Calculated properties

compound  symmetry  case  method  remark  result
Sr3Ag2Ga9  Immm, no. 71  -  DFT-r2SCAN  -  4d-projected local density of states at the Fermi level per eV per strontium atom 0.23; 4d-projected local density of states at the Fermi level per eV per silver atom 0.045; 4s-projected local density of states at the Fermi level per eV per gallium atom 0.041; 4p-projected local density of states at the Fermi level per eV per gallium atom 0.19
Ta2VO6  C2/m, no. 12  (0 1 0) surface, slab thickness = 7.4 Å  DFT-HSE06  -  highest spin magnetic moment among all atomic sites 2.417 μB
BaCaAs2  P-6m2  -  r²SCAN + spin-orbit coupling  The undoped crystal's own electrons and holes change the coefficient by 10 μV/K or more up to 10¹⁸ per cm³ at 300 K, up to 10¹⁹ at 600 K and up to 10²⁰ at 900 K, and the second set's often at heavier doping and lower temperature too. Those values, of which some even have their sign reversed, hang on the gap, and on giving electrons and holes the same relaxation time. r2SCAN usually makes a gap too narrow. HSE06 gives these bands a gap of 0.44 eV  thermopower S (undoped, T = 300 K) -183 uV/K; thermopower S (undoped, T = 600 K) -137 uV/K; thermopower S (undoped, T = 900 K) -128 uV/K
AgAu5  P-62m, no. 189  -  DFT-r2SCAN  -  hyperbolic window width 0.00 eV; interband ε2 averaged over 800–2500 nm 8.3
Li2FeRh3O8  R-3m, no. 166  -  r²SCAN+U  -  ε″ (interband, 0.5 eV) 12; ε″ (interband, 0.75 eV) 7.7; ε″ (interband, 1 eV) 4.5; ε″ (interband, 1.25 eV) 0.99; ε″ (interband, 1.5 eV) 0.14; ε″ (interband, 2 eV) 0.74
Ca2NiAs2  C2/m, no. 12  -  DFT-r2SCAN  -  nickel electric field gradient (Vzz) -2.22 ×10²¹ V/m²; electric field gradient asymmetry η at the nickel nucleus 0.26; Ni NQCC (absolute value) 8.71 MHz; highest nuclear quadrupole resonance frequency of nickel 4.40 MHz
SrEuPBr  R3m, no. 160  -  DFT-HSE06  -  calculated smallest direct gap 1.37 eV
Ce2ZrGeN5  Cmc21, no. 36  -  DFT-r2SCAN  -  spontaneous magnetization 0.014 T; Fermi-level spin polarization 14 %
Fe3InSnS2  R-3m, no. 166  -  DFT-r2SCAN  -  11 component of the elastic stiffness tensor in Voigt notation 142 GPa; 12 component of the elastic stiffness tensor in Voigt notation 39.2 GPa; 13 component of the elastic stiffness tensor in Voigt notation 46.8 GPa; 33 component of the elastic stiffness tensor in Voigt notation 104 GPa; 44 component of the elastic stiffness tensor in Voigt notation 46.3 GPa; 14 component of the elastic stiffness tensor in Voigt notation -4.3 GPa
CaAlF6  Fm-3m, no. 225  -  DFT-PBEsol  -  cell volume per atom 16.5 Å³ per atom
YAgTeS  R-3m  -  r²SCAN+rVV10 and r²SCAN  -  conduction-band Fröhlich electron–phonon coupling constant 1.13; conduction-band polaron binding energy 28 meV; polaron effective mass m*p (electron) 0.71 m_e; Fröhlich electron-phonon coupling parameter for holes 1.56; binding energy E_pol of a hole polaron 39 meV; m_pol (holes) 1.4 m_e
Mo2TiSiC4  P3m1, no. 156  -  DFT-HSE06  -  cell volume per atom 12.0 Å³ per atom
SrY2Ag2  P4/mbm  -  DFT-r2SCAN  -  cell volume per atom 28.5 Å³ per atom
Na3HF2  Immm, no. 71  [001] axis strained uniaxially by -0.8%  SevenNet-0 (machine-learned potential)  -  cell volume per atom 13.2 Å³ per atom
CaAgF4  I4/mcm  -  DFT-r2SCAN  -  calculated density 4.53 g/cm³; energy relative to the most stable decomposition products -12 meV per atom; cohesive energy 4.21 eV/atom
NiCo2Ti3(PO4)6  R3  -  r²SCAN+U  -  nearest-neighbour bond length d(P–O) 1.48 Å; nearest-neighbour bond length d(Ti–O) 1.86 Å; nearest-neighbour bond length d(Ni–O) 1.97 Å; nearest-neighbour bond length d(Co–O) 2.11 Å
Pd3Au2Bi  P-3m1, no. 164  -  DFT-r2SCAN  -  Re εr at 633 nm wavelength -0.58; imaginary permittivity ε″ at 633 nm 18
HfBi4  P4/mcc, no. 124  -  r²SCAN+rVV10  -  L* 81; a* value 2; b* coordinate in CIELAB colour space 1; chroma (C*ab) 3
TiIrPdZn  I-4m2  -  DFT-r2SCAN  -  Fermi-level DOS including spin-orbit effects 0.33 per eV per atom
Mg3Se2Te  Imm2, no. 44  -  WC  -  min. optical phonon freq. at Γ (imag. as negative) 57.42 cm⁻¹
Ca2MgRh2Sn3  Cm  -  DFT-r2SCAN  -  absorption cross section per unit volume of a small sphere in water from 400 to 700 nm 20 μm²/μm³; absorption cross section per unit volume of a small sphere in water from 700 to 1350 nm 7.6 μm²/μm³
AgScHfS4  Imma, no. 74  p-type carriers  r²SCAN + spin-orbit coupling  The undoped crystal's own electrons and holes change the coefficient by 10 μV/K or more up to 10¹⁸ per cm³ at 900 K, and the second set's often at heavier doping and lower temperature too. Those values hang on the gap, and on giving electrons and holes the same relaxation time. r2SCAN usually makes a gap too narrow. HSE06 gives these bands a gap of 1.55 eV  S at carrier concentration 1e+18 cm⁻³ and T = 600 K 615 uV/K; S at carrier concentration 1e+19 cm⁻³ and T = 600 K 419 uV/K; S at carrier concentration 1e+20 cm⁻³ and T = 600 K 240 uV/K; S at carrier concentration 1e+21 cm⁻³ and T = 600 K 101 uV/K
Y4RuAu  C2/c  -  DFT-r2SCAN  -  E_form -0.51 eV/atom
Mg3ZnO4  Cm  Al on Zn's site  DFT-HSE06  further charges may be stable  charge-state transition level (+1/0) referenced to the VBM 4.21 eV; charge-state transition level (+1/0) under the CBM 0.11 eV